Computed values

Hf-Ni-Zn compound HfNi9Zn2 (#123) / r2SCAN / unit-cell volume (Z = 1) 138.6 Å³
InSI (Pnma) / r2SCAN+rVV10 / unit cell volume 423.8 Å³ / number of formula units Z 4
trimanganese silicide (Mn3Si) (#223) / PBE / volume of the conventional unit cell (8 atoms) 88.88 Å³ / volume per atom 11.11 Å³
HgFI (#115) / SevenNet-l3i5+D3(BJ) (machine-learned potential) / conventional cell volume (Z = 2) 169.5 Å³
Mg-Zr-Ir compound Mg2ZrIr3 (#65) / r2SCAN / conventional cell volume (24 atoms) 378.0 Å³
B2 MgRh / PBE / unit cell volume (Z = 1) 30.42 Å³
tungsten cobalt nickel silicide WCoNi2Si8 (#99) / PET-OMat-S (machine-learned potential) / unit cell volume (12 atoms) 165.0 Å³
Co-Ni-Ag-Cu compound CoNiAgCu (#25) / LDA / volume of the conventional unit cell (Z = 1) 47.36 Å³
germanium (Ge) / LDA / unit cell volume (8 atoms) 182.9 Å³
ruthenium monosilicide (RuSi) (#12) / HSE06 / volume of the unit cell (Z = 4) 115.1 Å³
lanthanum scandium silver fluoride LaScAg2F8 (#139) / r2SCAN+D3(BJ)-ATM / conventional cell volume (24 atoms) 339.2 Å³
barium aluminum niobate (Ba2AlNbO6) (#225) / optPBE-vdW / cell volume (40 atoms) 519.4 Å³ / volume per atom 12.98 Å³
GaAl6As6Bi (#160) / MACE-MPA-0 (machine-learned potential) / unit cell volume (hexagonal axes, Z = 3) 1030 Å³
zinc monoxide (ZnO) (#216) / r2SCAN / unit cell volume 94.32 Å³ / number of atoms in the cell 8
Si3O4 (#55) / MACE-MPA-0 (machine-learned potential) / conventional cell volume (14 atoms) 148.8 Å³
Sn3Nb3C4Ge2 (#156) / LDA / cell volume 212.6 Å³ / number of formula units Z 1